Computed values

1. FePt₂ in No. 141: DFT-PBEsol unit cell volume (24 atoms) 336.6 Å³
2. MnFe3Co in I4mm: DFT-PBEsol (remark: doubtful: the cells may be in different spin or electronic states, so their differences needn't come from the stated change) unit cell volume 108.6 Å³, number of atoms in the cell 10, volume per atom 10.86 Å³
3. ScGaAl₂P₄ in No. 123: GFN1-xTB (tight binding) conventional cell volume 136.4 Å³, number of formula units Z 1, volume per atom 17.06 Å³
4. vacancy-ordered double perovskite Rb₂TeCl₆ in No. 225: DFT-PBE unit-cell volume (Z = 4) 1159 Å³, volume per atom 32.18 Å³
5. TaMoSe₄ in No. 187: optB88-vdW conventional cell volume 134.0 Å³, number of formula units Z 1, volume per atom 22.33 Å³
6. HfZrNbN₃ in No. 5: SevenNet-0 (machine-learned potential) cell volume (12 atoms) 141.0 Å³
7. Yb₂GaGe₂ in No. 127: DFT-r2SCAN volume of the conventional unit cell 211.5 Å³, number of formula units Z 2
8. cubic perovskite SrFeO₃: TM cell volume V 55.77 Å³, number of atoms in the cell 5
9. ordered Mg₀.₇₅Zn₀.₂₅S in No. 215: DFT (LDA) unit-cell volume 171.6 Å³, number of atoms in the cell 8, volume per atom 21.45 Å³
10. ordered HgSe₀.₅Te₀.₅ in No. 156: DFT-PBEsol volume of the unit cell (4 atoms) 127.4 Å³
11. SrMgPt₂Al in No. 119: SevenNet-0 (machine-learned potential) conventional cell volume (10 atoms) 210.4 Å³, volume per atom 21.04 Å³
12. 6H-perovskite Ba₃Ir₂NiO₉: PBE+U unit cell volume (30 atoms) 417.0 Å³, volume per atom 13.90 Å³
13. orthorhombic Ba₂In₂O₅: MS-B86bl unit cell volume (36 atoms) 630.8 Å³
14. olivine-type LiScSiO₄: DFT-r2SCAN unit cell volume 298.8 Å³, number of atoms in the cell 28
15. Ba₂PbF₆ in No. 71: DFT-r2SCAN volume of the conventional unit cell (Z = 2) 340.8 Å³
16. Ba₃Mg₂Cu₂As₄ in No. 164: DFT (LDA) conventional cell volume 269.0 Å³, number of atoms in the cell 11
17. AmS₂Cl₂ in No. 12: r2SCAN+rVV10 unit cell volume 533.0 Å³, number of atoms in the cell 20
18. La₂RuSe in No. 99: r2SCAN+rVV10 volume of the unit cell (Z = 1) 110.4 Å³
19. FeNiB₂ in No. 119: PET-OMat-S (machine-learned potential) cell volume 127.6 Å³, number of formula units Z 4, volume per atom 7.975 Å³
20. Zr₄Pd₄In₂BiSb in No. 82: DFT-HSE06 volume of the conventional unit cell 516.8 Å³, number of formula units Z 2
21. NaCl-type ZnSe: r2SCAN+rVV10 conventional cell volume (Z = 4) 148.2 Å³
22. Zn(H₂PO₂)₂ in No. 51: r2SCAN+rVV10 unit-cell volume 247.1 Å³, number of atoms in the cell 22, volume per atom 11.23 Å³
23. Ra₃PbO in No. 221: DFT-r2SCAN unit-cell volume (Z = 1) 182.9 Å³, volume per atom 36.58 Å³
24. NbNO in No. 12: vdW-DF-cx unit-cell volume 325.5 Å³, number of atoms in the cell 24
25. In4BAs5 in Imm2: DFT-r2SCAN unit cell volume 501.3 Å³, number of formula units Z 2
26. B2 MgLa in Pm-3m: MACE-MPA-0 (machine-learned potential) cell volume (Z = 1) 62.32 Å³
27. La₄CSe₃ in No. 13: r2SCAN+rVV10 volume of the unit cell 424.3 Å³, number of atoms in the cell 16, volume per atom 26.52 Å³
28. Rb₃TiF₇ in No. 127: SevenNet-l3i5 (machine-learned potential) cell volume V (Z = 2) 415.3 Å³
29. GaAlNAs in No. 160: DFT-HSE06 unit-cell volume (hexagonal axes) 392.0 Å³, number of formula units Z 6
30. Sc₅Ru in No. 12: DFT-HSE06 cell volume V (12 atoms) 268.3 Å³
31. Sr₂CuAg in No. 123: DFT-HSE06 cell volume V 119.4 Å³, number of formula units Z 1
32. Li₄Au₂AlPb in No. 160: PET-OMAD-S (machine-learned potential) volume of the unit cell (hexagonal axes, 24 atoms) 390.4 Å³